NiRhPd14 in Amm2 | r²SCAN | energy above hull: 34 meV/atom | cohesive energy: 4.19 eV/atom | states at Fermi level: 1.06 per eV per atom | unenhanced Sommerfeld coefficient: 39.8 mJ/(mol K²) | density: 11.62 g/cm³
Ta₃Mn in P4/mmm, no. 123 | r²SCAN | energy above hull: 51 meV/atom | cohesive energy: 6.79 eV/atom | states at Fermi level: 0.61 per eV per atom | unenhanced Sommerfeld coefficient: 5.72 mJ/(mol K²) | density: 15.36 g/cm³ | formation energy with spin-orbit coupling: -0.030 eV/atom
Pt₂ZrGe in Cmcm, no. 63 | r²SCAN | energy above hull: 63 meV/atom | cohesive energy: 6.18 eV/atom | states at Fermi level: 0.42 per eV per atom | unenhanced Sommerfeld coefficient: 4.00 mJ/(mol K²) | density: 13.67 g/cm³ | formation energy with spin-orbit coupling: -0.928 eV/atom
MoFeRh₂ in I4/mmm, no. 139 | r²SCAN | energy above hull: 62 meV/atom | cohesive energy: 5.45 eV/atom | states at Fermi level: 0.65 per eV per atom | unenhanced Sommerfeld coefficient: 6.16 mJ/(mol K²) | density: 10.77 g/cm³
PdAu₃Ga₂ in C2/m, no. 12 | r²SCAN | energy above hull: 72 meV/atom | cohesive energy: 3.57 eV/atom | states at Fermi level: 0.26 per eV per atom | unenhanced Sommerfeld coefficient: 3.72 mJ/(mol K²) | density: 13.89 g/cm³ | formation energy with spin-orbit coupling: -0.228 eV/atom
Ca₄NiSn₈ in Pmm2, no. 25 | r²SCAN | energy above hull: 83 meV/atom | cohesive energy: 3.45 eV/atom | states at Fermi level: 0.49 per eV per atom | unenhanced Sommerfeld coefficient: 15.1 mJ/(mol K²) | density: 5.70 g/cm³ | formation energy with spin-orbit coupling: -0.446 eV/atom
CoPdPt₄ in P4/mmm, no. 123 | r²SCAN | energy above hull: 29 meV/atom | cohesive energy: 5.34 eV/atom | states at Fermi level: 1.07 per eV per atom | unenhanced Sommerfeld coefficient: 15.06 mJ/(mol K²) | density: 17.95 g/cm³ | formation energy with spin-orbit coupling: -0.074 eV/atom
YMgPd₄ in F4̄3m, no. 216 | r²SCAN | energy above hull: 129 meV/atom | cohesive energy: 4.40 eV/atom | states at Fermi level: 0.41 per eV per atom | unenhanced Sommerfeld coefficient: 5.76 mJ/(mol K²) | density: 8.41 g/cm³
Y₄Te₃S in R3̄m, no. 166 | r2SCAN+rVV10 | energy above hull: 55 meV/atom | cohesive energy: 5.22 eV/atom | states at Fermi level: 0.39 per eV per atom | unenhanced Sommerfeld coefficient: 7.28 mJ/(mol K²) | density: 5.95 g/cm³ | formation energy with spin-orbit coupling: -1.718 eV/atom
La₄SBr₅ in C2/m, no. 12 | r2SCAN+rVV10 | energy above hull: 11 meV/atom | cohesive energy: 4.81 eV/atom | states at Fermi level: 0.25 per eV per atom | unenhanced Sommerfeld coefficient: 5.8 mJ/(mol K²) | density: 5.22 g/cm³
MgPtGa5 in P4/mmm | r²SCAN | energy above hull: 107 meV/atom | cohesive energy: 3.34 eV/atom | states at Fermi level: 0.32 per eV per atom | unenhanced Sommerfeld coefficient: 5.18 mJ/(mol K²) | density: 7.66 g/cm³ | formation energy with spin-orbit coupling: -0.252 eV/atom
Ba2SrRuO6 in I4/m | r²SCAN | energy above hull: 2 meV/atom | cohesive energy: 5.27 eV/atom | states at Fermi level: 0.53 per eV per atom | unenhanced Sommerfeld coefficient: 12.4 mJ/(mol K²) | density: 5.99 g/cm³
Sr3ZnIn3 in C2/m | r²SCAN | energy above hull: 28 meV/atom | cohesive energy: 2.50 eV/atom | states at Fermi level: 0.73 per eV per atom | unenhanced Sommerfeld coefficient: 12.04 mJ/(mol K²) | density: 4.98 g/cm³
CaYPd₆ in P6̄m2, no. 187 | r²SCAN | energy above hull: 54 meV/atom | cohesive energy: 4.52 eV/atom | states at Fermi level: 0.45 per eV per atom | unenhanced Sommerfeld coefficient: 8.48 mJ/(mol K²) | density: 9.21 g/cm³
CaV₂Ru₃ in P4/mmm, no. 123 | r²SCAN | energy above hull: 71 meV/atom | cohesive energy: 5.23 eV/atom | states at Fermi level: 0.64 per eV per atom | unenhanced Sommerfeld coefficient: 9.00 mJ/(mol K²) | density: 7.99 g/cm³
Pd₂PtCu₂ in Cmmm, no. 65 | r²SCAN | energy above hull: 83 meV/atom | cohesive energy: 4.38 eV/atom | states at Fermi level: 0.72 per eV per atom | unenhanced Sommerfeld coefficient: 8.50 mJ/(mol K²) | density: 12.67 g/cm³ | formation energy with spin-orbit coupling: -0.039 eV/atom
VCrMn in I4mm, no. 107 | r²SCAN | energy above hull: 33 meV/atom | cohesive energy: 3.91 eV/atom | states at Fermi level: 0.25 per eV per atom | unenhanced Sommerfeld coefficient: 1.74 mJ/(mol K²) | density: 6.55 g/cm³
Ca₂Pd₃Al₉ in C2/c, no. 15 | r²SCAN | energy above hull: 0.0 meV/atom | cohesive energy: 4.14 eV/atom | states at Fermi level: 0.17 per eV per atom | unenhanced Sommerfeld coefficient: 5.5 mJ/(mol K²) | density: 4.45 g/cm³
BaCu₂Ag in R3̄m, no. 166 | r²SCAN | energy above hull: 87 meV/atom | cohesive energy: 3.22 eV/atom | states at Fermi level: 0.41 per eV per atom | unenhanced Sommerfeld coefficient: 3.88 mJ/(mol K²) | density: 6.58 g/cm³
Y₃ScAu₄ in P4/mmm, no. 123 | r²SCAN | energy above hull: 40 meV/atom | cohesive energy: 4.65 eV/atom | states at Fermi level: 0.56 per eV per atom | unenhanced Sommerfeld coefficient: 10.48 mJ/(mol K²) | density: 10.33 g/cm³ | formation energy with spin-orbit coupling: -0.921 eV/atom
Zr₄AlC₃ in P6₃/mmc, no. 194 | r²SCAN | energy above hull: 16 meV/atom | cohesive energy: 7.04 eV/atom | states at Fermi level: 0.18 per eV per atom | unenhanced Sommerfeld coefficient: 3.44 mJ/(mol K²) | density: 5.81 g/cm³
YPd₃Zn₂ in P6₃/mmc, no. 194 | r²SCAN | energy above hull: 14 meV/atom | cohesive energy: 3.96 eV/atom | states at Fermi level: 0.45 per eV per atom | unenhanced Sommerfeld coefficient: 6.42 mJ/(mol K²) | density: 8.84 g/cm³
Fe2AlSi in P4/mmm | r²SCAN | energy above hull: 28 meV/atom | cohesive energy: 4.65 eV/atom | states at Fermi level: 0.65 per eV per atom | unenhanced Sommerfeld coefficient: 6.16 mJ/(mol K²) | density: 6.43 g/cm³
LaAuGe in P6₃mc, no. 186 | r²SCAN | energy above hull: 0.0 meV/atom | cohesive energy: 4.72 eV/atom | states at Fermi level: 0.19 per eV per atom | unenhanced Sommerfeld coefficient: 1.35 mJ/(mol K²) | density: 9.46 g/cm³ | formation energy with spin-orbit coupling: -0.997 eV/atom
Nb₂FeRu₅B₂ in P4/mbm, no. 127 | r²SCAN | energy above hull: 0.0 meV/atom | cohesive energy: 6.59 eV/atom | states at Fermi level: 0.43 per eV per atom | unenhanced Sommerfeld coefficient: 10.1 mJ/(mol K²) | density: 10.05 g/cm³
K₂Pu₃O₆ in C2/m, no. 12 | r²SCAN | energy above hull: 44 meV/atom | cohesive energy: 5.51 eV/atom | states at Fermi level: 0.33 per eV per atom | unenhanced Sommerfeld coefficient: 8.6 mJ/(mol K²) | density: 7.30 g/cm³ | formation energy with spin-orbit coupling: -2.921 eV/atom
Sr3Pt7Ag2 in R-3m | r²SCAN | energy above hull: 13 meV/atom | cohesive energy: 4.96 eV/atom | states at Fermi level: 0.50 per eV per atom | unenhanced Sommerfeld coefficient: 14.2 mJ/(mol K²) | density: 12.93 g/cm³ | formation energy with spin-orbit coupling: -0.692 eV/atom
LaYCu₂Si₂ in P3̄m1, no. 164 | r²SCAN | energy above hull: 0.0 meV/atom | cohesive energy: 4.90 eV/atom | states at Fermi level: 0.31 per eV per atom | unenhanced Sommerfeld coefficient: 4.38 mJ/(mol K²) | density: 5.69 g/cm³
Au₄Ga in Cmmm, no. 65 | r²SCAN | energy above hull: 23 meV/atom | cohesive energy: 3.38 eV/atom | states at Fermi level: 0.32 per eV per atom | unenhanced Sommerfeld coefficient: 3.80 mJ/(mol K²) | density: 15.46 g/cm³ | formation energy with spin-orbit coupling: -0.072 eV/atom
Ba₂MgPd₄Ge₃ in P4̄m2, no. 115 | r²SCAN | energy above hull: 75 meV/atom | cohesive energy: 4.06 eV/atom | states at Fermi level: 0.58 per eV per atom | unenhanced Sommerfeld coefficient: 13.6 mJ/(mol K²) | density: 7.31 g/cm³
BaAuIn6 in P4/mmm | r²SCAN | energy above hull: 8 meV/atom | cohesive energy: 2.91 eV/atom | states at Fermi level: 0.30 per eV per atom | unenhanced Sommerfeld coefficient: 5.60 mJ/(mol K²) | density: 7.72 g/cm³ | formation energy with spin-orbit coupling: -0.437 eV/atom
VCr₄Mn₅ in P4/mmm, no. 123 | r²SCAN | energy above hull: 7 meV/atom | cohesive energy: 3.52 eV/atom | states at Fermi level: 0.54 per eV per atom | unenhanced Sommerfeld coefficient: 12.7 mJ/(mol K²) | density: 6.33 g/cm³